Calculated properties

r2SCAN+rVV10 run on C₁₃H₁₁N in P2₁, #4 finished: average volume per atom = 8.7 Å³ per atom